Simulation summary

Task: estimate the r2SCAN result for MnZr6Se2 (space group P-62m).
Answer: manganese site moment 2.47 μB

Q: What does r2SCAN+U give for NiSc2NpO8 (space group C2/m)?
A: The nickel site moment is 1.03 μB.

Q: What does r2SCAN+rVV10 give for BiEu2Rb2Sb (space group P4mm)?
A: The europium site moment is 6.92 μB, the bismuth site moment is -0.07 μB and the antimony site moment is -0.07 μB.

Task: estimate the r2SCAN result for Ti2NpNa3S6 (space group C2/m).
Answer: neptunium site moment 3.39 μB and titanium site moment 0.91 μB

Q: What does r2SCAN give for NpBa3F10 (space group Cmcm)?
A: The neptunium site moment is 2.58 μB.

Task: estimate the r2SCAN+rVV10 result for Rb8CmO6 (space group P-1).
Answer: magnetic moment per Cm site 5.67 μB

Q: What does r2SCAN+rVV10 give for Np3ScK4Se8 (space group R-3m)?
A: The scandium site moment is 0.05 μB and the neptunium site moment is 3.73 μB.

Q: What does r2SCAN give for AmSr2SbO6 (space group P21/c)?
A: The americium site moment is 5.36 μB.

Q: What does r2SCAN give for CaCo2Si (space group R-3m)?
A: The calcium site moment is -0.05 μB and the cobalt site moment is 1.65 μB.

Task: estimate the r2SCAN result for WTi3 (space group Fm-3m).
Answer: tungsten site moment -0.42 μB

Q: What does r2SCAN+U give for MnCoYBaO5 (space group Cm)?
A: The cobalt site moment is -2.33 μB and the manganese site moment is 3.52 μB.

Q: What does r2SCAN give for GaIrCeH (space group P4/nmm)?
A: The cerium site moment is 0.76 μB and the iridium site moment is -0.05 μB.